Simulation summary

| formula | symmetry | system | functional | result |
|---|---|---|---|---|
| monoclinic CrO11P4 | P21/c | - | r2SCAN+U | energy above the convex hull 73 meV/atom; volumetric mass density 2.64 g/cc |
| tetragonal MgPt2Sb2Zr | I-42d | calculated at 600 K | r²SCAN | median mean free path (MFP) of heat-conducting phonons 40 nm; thermal-conductivity-weighted median phonon group velocity 2.2 km/s; median phonon lifetime (heat-carrying modes) 15 ps |
| tetragonal AgCu2LiSe4Zr | P-42m | - | HSE | calculated electronic band gap 2.45 eV |
| monoclinic AlNbO4 | - | - | GGA-PBEsol | bulk modulus B 187 GPa |
| triclinic Cl4Co5Mo4Na2O16 | P-1 | - | r2SCAN+U | average volume per atom 15.4 Å³/atom |
| monoclinic ClO3PuRb | P21/m | - | r²SCAN | ΔE to next VB (same spin) 0.14 eV |
| monoclinic CoMo2S4 | C2/c | - | HSE | calculated smallest direct gap 1.02 eV |
| CdCl2-type CdBr2 | R-3m | - | r2SCAN and r2SCAN+rVV10 | highest polar LO phonon frequency 183 cm-1 |